Simulation summary

Bi₂MgCa₂ [Cmc2₁]; HSE06 + spin-orbit coupling; thermoelectric power of the undoped crystal parallel to the a axis at 300 K: -398 μV/K; thermoelectric power of the undoped crystal parallel to the a axis at 600 K: -270 μV/K; thermoelectric power of the undoped crystal parallel to the a axis at 900 K: -217 μV/K; Seebeck coefficient Sb of the undoped material at 600 K: 158 μV/K; Seebeck coefficient Sb of the undoped material at 900 K: 118 μV/K
TiMnSi2 [Pbam]; DFT (r2SCAN); atomic volume: 13.2 Å3/atom
TiNiTeO₆ [P4₂nm]; a test of r²SCAN+U's magnetic order (no splitting calculated) (remark: not an altermagnet); HSE06-calculated average altermagnetic (AM) splitting of opposite-spin bands: 0.000 eV
Sn₂Zn₃Au₂ [P6₃/mmc]; DFT (r2SCAN); reflectance at 450 nm: 71 %; reflectance at 550 nm: 72 %; reflectance at 633 nm: 70 %; reflectance at 650 nm: 69 %
HfTiFe2 [P4/mmm]; DFT (r2SCAN); plasma frequency: 3.20 eV; RMS Fermi velocity: 5.56 ×10⁵ m/s; bulk resistivity × electron mean free path: 28.0 ×10⁻¹⁶ Ω m²; lowest Drude plasma frequency: 3.17 eV; maximum plasma frequency: 3.21 eV; resistivity–mean free path product along the best axis: 27.8 ×10⁻¹⁶ Ω m²
ScAlO3 perovskite [Pnma], Ni substituting for Al, 1 in 8; r²SCAN+rVV10 (remark: doubtful); calculated width of the largest electronic gap close to EF: 1.792 eV
NbFrS₃ [Pnma]; r²SCAN+rVV10; principal component of the electric field gradient at the francium site: -5.02 ×10²¹ V/m²; electric field gradient asymmetry η at the francium nucleus: 0.54; principal component of the electric field gradient at the niobium site: 7.18 ×10²¹ V/m²; electric field gradient asymmetry η at the niobium nucleus: 0.19; size of the Nb NMR quadrupolar coupling CQ: 55.6 MHz; highest-frequency Nb NQR line: 9.24 MHz
La6FeCl11 [C2/m]; r²SCAN+rVV10; E_hull: 0.0 meV per atom; cohesive energy (E_coh): 4.84 eV/atom; density ρ: 4.30 g/cc
Li₂SO₄ [P2₁/c]; G₀W₀@r²SCAN; calculated smallest vertical QP gap minus fundamental QP gap (G₀W₀ without e–h interaction): 0.00 eV
PtCoSr₃O₆ [C2/c]; r²SCAN+U; NV (300 K): 1e+20 cm⁻³; ΔE to next VB (same spin): 0.09 eV; ΔE to VB top of opposite spin: 0.21 eV
Ga₃Cu₂Dy [P6/mmm]; DFT (r2SCAN); shear modulus: 60 GPa; Young's modulus: 151 GPa
HgMg₂Se₃ [Cc], Hg vacancy, at the chemical potential limit most favorable to the defect; r²SCAN+rVV10 with HSE06 band edges; defect formation energy ΔHD,q (q = +3, EF = EV): 1.29 eV; defect formation energy ΔHD,q (q = +2, EF = EV): 1.08 eV; defect formation energy ΔHD,q (q = +1, EF = EV): 2.42 eV; defect formation energy ΔHD,q (q = 0, EF = EV): 2.56 eV; defect formation energy ΔHD,q (q = -1, EF = EV): 2.94 eV; defect formation energy ΔHD,q (q = -2, EF = EV): 4.30 eV
NdRbTe₂ [R3̄m]; r²SCAN+rVV10; mean on-site force constant Φii of Rb: 31 N/m; mean on-site force constant Φii of Nd: 91 N/m; mean on-site force constant Φii of Te: 70 N/m
crystalline Ag3Ti on amorphous HfO2; r²SCAN with HSE06 band edges (remark: a learned potential made the glass; doubtful); hole Schottky barrier: 4.203 eV
NaLiZn2F8 [C2/m]; r²SCAN shifted to the HSE06 gap; refractive index n at 36° from [100] (λ = 589 nm): 1.56; refractive index at 41° from [001] at a wavelength of 589 nm: 2.53; principal refractive index at 589 nm (4° from b): 2.95
Y3CuZrS7 [P63mc]; hybrid DFT (HSE06); minimum optical phonon frequency ω_min at the Γ point (imaginary modes negative): 12.69 cm^-1
Zn₂Fr₃F₈ [R3̄m]; DFT (r2SCAN); magnetization M: 0.08 μB per atom
NiCs₂H₄ (100) [I4/mmm], 12.2 Å thick film; HSEsol; conduction band minimum below the vacuum level: 1.47 eV
AlMn₄Ta [F4̄3m]; DFT (r2SCAN); average Bader volume of Ta: 16.1 Å³; average Bader volume of Mn: 13.3 Å³; average Bader volume of Al: 10.3 Å³
ErPrRb₂Te₄ [P2/m]; hybrid DFT (HSE06) (remark: 4f levels left out); calculated band gap Eg: 1.89 eV
Pb₃Ti₅ [Cmcm]; DFT (r2SCAN); density ρ: 8.93 g/cc; energy relative to competing phases: 42 meV per atom; cohesive energy (E_coh): 4.09 eV/atom; density of states at the Fermi level: 0.65 per eV per atom
EuNa₃F₆ [R3̄]; r²SCAN shifted to the HSE06 gap; ordinary refractive index at 589 nm: 1.34; index of refraction along c at a wavelength of 589 nm: 1.37
In₄Ag₇Mg [P1̄]; DFT (r2SCAN); calculated band gap Eg: 0.00 eV
chalcopyrite CdGeAs2 [I-42d], +3.6% shear strain between [001] and [110]; DFT (LDA); strain energy: 4.098 meV per atom; shearing stress: 1.504 GPa